DFT results

## chalcopyrite CdSnSb₂
r2SCAN+rVV10 results
relative energy of the α-NaFeO2-type form: 83 meV per atom